Calculated properties

LuIr2 (Fd-3m) / r2SCAN meta-GGA / mass per unit volume 17.88 g/cm^3 / cohesive energy 7.07 eV per atom / DOS at E_F 0.55 per eV per atom
LaHoZn2 (Fm-3m, #225) / r2SCAN meta-GGA (remark: 4f moments left out; the magnetic order is undecided) / magnetization M 0.10 μB/atom
PbBiO2I (C2/m, #12) / HSE06 hybrid DFT / average volume per atom 22.8 Å³/atom
rock-salt CaSe / DFT (PBEsol) / average volume per atom 25.4 Å³/atom
ordered Al0.25Sc0.25In0.5N (I-4m2, #119) / r2SCAN meta-GGA / m_e* 0.18 m_e
Sc3AlC (Pm-3m, #221), at the lattice parameters of Ti3AlC / optB88-vdW (remark: doubtful) / density of states within about 0.2 eV of the Fermi energy 0.214 states/eV per atom
Rb2PtC2 (P-3m1, #164) / WC / computed bandgap 1.11 eV
BaSO4 (P21/c, #14) / HSE06 hybrid DFT / computed bandgap 7.83 eV
YB3O6 (P1) / r²SCAN, of the electrons alone, at long wavelengths / refr. index 1.657 / birefringence magnitude 0.114
LiCrVF6 (P-31c) / DFT (PBE) / average volume per atom 11.2 Å³/atom
TiSnSi2O8 (P3, #143), at p = 3 GPa / GW (G0W0 from PBE) / computed smallest direct gap 6.388 eV
(AsBr3)(BrCl)3 (R3) / HSE06 hybrid DFT / computed lowest direct bandgap 3.49 eV
Y2FeTe4 (R-3m, #166) / r2SCAN meta-GGA / ΔH_f -1.07 eV per atom
LiMgIrH6 (F-43m, #216) / r2SCAN meta-GGA / ΔH_f -0.48 eV per atom
BaPd2Ge (Pmmn, #59) / phonons alone in PBEsol, at 300 K / 300 K mean free path of conduction electrons 9.6 nm
CdCl2 (R-3m, #166), uniaxial [11-20] strain of +2.4% / PBE+D4 / total energy per atom referenced to zero strain 1.810 meV atom⁻¹ / uniaxial stress (tension positive) 0.939 GPa
FeZrF6 (Immm) / r²SCAN+U / average voltage vs. Li down to 1.5 V 2.72 V / specific capacity Q for Li at potentials ≥ 1.5 V 205 mAh/g / ΔV/V (Li half-cell, discharged to 1.5 V) -21 %
Cd3ZnS2Se2 (Pm) / DFT (PBE) / hole conductivity effective mass (directional harmonic mean) 0.247 m_e
Zr6PdSb2 (P-62m, #189) / r2SCAN meta-GGA / electron-phonon resistivity at 300 K 49.4 μΩ cm
Rb2Co2O5 (R-3m, #166) / r²SCAN+U / maximum magnetic moment on an individual atom 2.78 Bohr magnetons / J_s 0.00 T / energy of the lowest non-ferromagnetic order relative to the ferromagnetic state -548.3 meV per magnetic atom
Ta2H7SiAs3O18 (P1, #1) / r2SCAN meta-GGA / magnetization M 0.00 μB/atom
BeGeF4 (R3, #146) / HSE06+D3 / average volume per atom 14.4 Å³/atom
Ti2AlB2 (Cmmm, #65) / r2SCAN meta-GGA / average volume per atom 11.3 Å³/atom
ordered PbBr0.5Cl1.5 (Pmc21, #26) / a fit to the RPA's screening (on r²SCAN's bands) / inverse range of the dielectric screening 1.23 Å⁻¹
CoTe2, sheet, two layers, parallel, Te over Co / rev-vdW-DF2 / density of states within about 0.2 eV of the Fermi energy 0.571 states/eV per atom
Ca2AsI (R-3m) / r2SCAN meta-GGA / m_e* 0.45 m_e
MoSeTe (Cm, #8), 2D sheet, 2 ML / PBE+D3(BJ) / cleaving energy 0.58 J/m2
Cd2ZnSe3 (I-4m2), +2% biaxial strain in the (001) plane / r2SCAN meta-GGA / lattice strain Δd/d_0 of the (001) planes -2.755 %
BaZn5 (P6/mmm) / r2SCAN meta-GGA / ΔH_f -0.18 eV per atom
Gd2OsO7 (P-1, #2) / r2SCAN meta-GGA / mass per unit volume 6.83 g/cm^3 / E_compound − E_competing phases 62 meV atom⁻¹ / cohesive energy 5.92 eV per atom
Rb2Li2AsBr (R3m) / DFT (PBE) / average volume per atom 38.8 Å³/atom
zinc-blende GaAs (F-43m, #216) / DFT (PBEsol) / VRH Poisson's ratio 0.245 / Vickers hardness predicted by an empirical model 6.485 GPa / v_L (polycrystal) 4.903 km/s / polycrystalline shear wave velocity 2.850 km/s / θ_D^el 332.4 K [expt.: Poisson's ratio = 0.25, Knoop hardness = 750 kgf/mm² (50 g load), longitudinal speed of sound = 5.24 km/s, transverse speed of sound = 3.35 km/s (300 K), Debye temperature = 344 K (zincblende, 300 K)]